Simulation summary

When ScKSnS₄ in Imma is calculated with r2SCAN+D3(BJ)-ATM, the cell volume V (Z = 4) is 716.9 Å³ and the volume per atom is 25.60 Å³.

We ran DFT-r2SCAN on CaPd₂Al in Pmmn and found that its cell volume V (8 atoms) is 160.2 Å³.

When orthorhombic BaCu₂S₂ is calculated with DFT-PBE, the cell volume V is 391.0 Å³ and the number of atoms in the cell is 20.

When GeSbSe₃ in R3̄ is calculated with SevenNet-l3i5+D3(BJ) (machine-learned potential), the cell volume V (hexagonal axes, 30 atoms) is 776.2 Å³.

We ran DFT-r2SCAN on Cs₄F₃Br in Pmmm and found that its cell volume V (Z = 1) is 266.4 Å³.

We ran DFT-PBEsol on Ca₂MnFe₃C₄ in C2 and found that its cell volume V (Z = 2) is 219.5 Å³.

We ran DFT-PBEsol on Co₃Pd in Imm2 and found that its cell volume V (Z = 2) is 92.45 Å³.

We ran mBEEF on Cu₂PtAl₃ in P4/mmm and found that its cell volume V is 80.03 Å³, its number of atoms in the cell is 6 and its volume per atom is 13.34 Å³.

When ordered Na₀.₇₅Li₀.₂₅Br in P4̄3m is calculated with PW91, the cell volume V is 270.7 Å³ and the number of atoms in the cell is 8.

When Li5MnO6 in C2/m is calculated with r2SCAN+U, the cell volume V is 200.4 Å³ and the number of atoms in the cell is 24.

We ran DFT-r2SCAN on La₂AgGa₃ in Cm and found that its cell volume V is 279.2 Å³, its number of formula units Z is 2 and its volume per atom is 23.27 Å³.

We ran HISS on CoGa2S4 in I-4 and found that its cell volume V (14 atoms) is 292.5 Å³.